CaTi4O9 in P4/n was studied in DFT (r2SCAN), where its volume of the conventional unit cell (28 atoms) equals 340.8 Å³.
NaTl3 in Pm-3m was studied in MACE-MPA-0 (machine-learned potential), where its volume of the conventional unit cell equals 117.9 Å³ and its number of atoms in the cell equals 4.
Within r²SCAN+rVV10, Sr5Ta6O20 in P21 is found to have a volume of the conventional unit cell of 851.9 Å³ and a number of formula units Z of 2.
Ta2Ti in I4/mmm was studied in DFT (r2SCAN), where its volume of the conventional unit cell (Z = 2) equals 106.7 Å³.
Within DFT (PBE), Mg2AsBr in R3m is found to have a volume of the conventional unit cell (hexagonal axes, 12 atoms) of 359.4 Å³.
HfZrCl8 in P2 was studied in PBE+D3(BJ), where its volume of the conventional unit cell equals 272.6 Å³ and its number of formula units Z equals 1.
face-centered cubic molybdenum was studied in spline MEAM (force field), where its volume of the conventional unit cell equals 60.76 Å³ and its number of atoms in the cell equals 4.
Within EAM (force field), WCoNi2 in F-43m is found to have a volume of the conventional unit cell of 198.8 Å³ and a number of atoms in the cell of 16.
Cd4Te2SSe in Cm was studied in DFT (PBEsol), where its volume of the conventional unit cell equals 482.7 Å³ and its number of atoms in the cell equals 16.
TiTe2 (titanium ditelluride) in P63/mmc was studied in rev-vdW-DF2, where its volume of the conventional unit cell equals 164.6 Å³, its number of atoms in the cell equals 6 and its volume per atom equals 27.43 Å³.
Within DFT (PBEsol), TaC (tantalum carbide) in P63/mmc is found to have a volume of the conventional unit cell of 51.58 Å³ and a number of formula units Z of 2.
Ba4As in Cm was studied in r²SCAN+rVV10, where its volume of the conventional unit cell (10 atoms) equals 499.4 Å³ and its volume per atom equals 49.94 Å³.